tetragonal MnTi$_3$O$_8$ (space group P-4m2) by r²SCAN => bulk modulus 199 GPa
cubic C (space group Fd-3m), Ge$_{C}$-O$_{C}$ by HSE => binding energy (positive if they attract) (Fermi level at the valence band's top) 1.95 eV, binding energy (positive if they attract) (Fermi level at mid-gap) 2.02 eV, binding energy (positive if they attract) (Fermi level at the conduction band's bottom) 3.14 eV, binding energy (positive if they attract) (between neutral defects) 2.02 eV
orthorhombic C$_5$H$_3$BrO$_2$ (space group Pna2$_1$) by r²SCAN+rVV10 shifted to the HSE06 gap => refractive index at 589 nm (along a) 1.88, refractive index at 589 nm (along b) 2.03, refractive index at 589 nm (along c) 1.75
cubic NaLi$_3$Zn$_4$F$_{12}$ (space group Im-3) by r²SCAN + SOC => valence spin splitting 0.00 meV, valence spin splitting coefficient α 0.00 eV Å, conduction spin splitting 0.00 meV, conduction spin splitting coefficient α 0.00 eV Å
monoclinic MgGeN$_2$ (space group Cm), V$_{N}$ center, on the 2a site, fractional coordinates 0.44, 0, 0.8 by r²SCAN with HSE06 band edges (remark: further charges may be stable) => zero phonon line (hole capture at charge 0) 2.54 eV, relaxation energy (hole capture at charge 0) 0.59 eV, mean phonon energy (hole capture at charge 0) 60 meV, lower bound on the Huang Rhys factor (hole capture at charge 0) 9.9, classical barrier to nonradiative capture (hole capture at charge 0) 1.60 eV, emission peak if radiative (hole capture at charge 0) 1.95 eV
ZnHfN2 (space group I-42d), holes by HSE06 + SOC => Seebeck coefficient at 900 K (doping 1e+18 per cm³) 840 μV/K, Seebeck coefficient at 900 K (doping 1e+19 per cm³) 641 μV/K, Seebeck coefficient at 900 K (doping 1e+20 per cm³) 443 μV/K, Seebeck coefficient at 900 K (doping 1e+21 per cm³) 246 μV/K
(100) orthorhombic BaGa$_2$Si$_2$ surface (space group Cmcm), slab thickness = 8.5 Å by MACE-MPA-0 (machine-learned potential) => surface energy 0.60 J/m²
hexagonal NiCl$_2$ (space group P6$_3$mc) by r²SCAN+rVV10 (remark: doubtful) => electron effective mass 1.46 electron masses
Hg9(AsO4)4 (space group R3c) by HSE => calculated band gap 3.07 eV
Sc2TeSe2 (space group Immm), Sc 2p3/2 core level by HSE => binding energy from the valence band top 399.59 eV
orthorhombic Pd$_6$Au$_5$Sb (space group Immm) by r²SCAN => shear modulus 38.9 GPa, Young's modulus 108 GPa, Poisson ratio 0.39, density 14.6 g/cm³, hydrostatic bulk modulus 156 GPa, universal anisotropy index 2.3
AlB2-type HfB$_2$ (space group P6/mmm), hole carriers by r²SCAN + SOC (remark: The undoped crystal's own electrons and holes change the coefficient by 10 μV/K or more up to 10²¹ per cm³ at 300 K, up to 10²¹ at 600 K and up to 10²¹ at 900 K, and the second set's often at heavier doping and lower temperature too. Those values, of which some even have their sign reversed, hang on the overlap, and on giving electrons and holes the same relaxation time. r2SCAN can close a real gap. HSE06 gives these bands no gap) => Seebeck coefficient at 600 K (doping 1e+18 per cm³) -22 μV/K, Seebeck coefficient at 600 K (doping 1e+19 per cm³) -22 μV/K, Seebeck coefficient at 600 K (doping 1e+20 per cm³) -22 μV/K, Seebeck coefficient at 600 K (doping 1e+21 per cm³) -27 μV/K
Nb2MoCN2 (space group P3m1), neutral C vacancy, 24-atom cell, from the pure elements by optB88-vdW (remark: doubtful: it includes the strain energy of another functional's geometry) => formation energy 2.70 eV
LiYb2Cl5 (space group C2/c) by r²SCAN => rms displacement along one axis at 298 K (Li) 0.170 Å, rms displacement along one axis at 298 K (Yb) 0.123 Å, rms displacement along one axis at 298 K (Cl) 0.123 Å
a-Si$_{0.4}$N$_{0.4}$O$_{0.2}$, Si$_{N}$ center, avg. over sites, E$_F$ = 0 at the VBM, references Si (elemental) and N$_2$ (molecule) by r²SCAN (remark: the same calculation in HSE06 failed its lab check in oxides; a learned potential made the glass; a lower structure may be missing) => formation energy (charge +2) 4.99 eV, formation energy (charge +1) 4.81 eV, formation energy (charge 0) 5.99 eV, formation energy (charge -1) 7.36 eV
SrSeO4 (space group I41/a), (001) surface by r²SCAN => surface energy 0.48 J/m²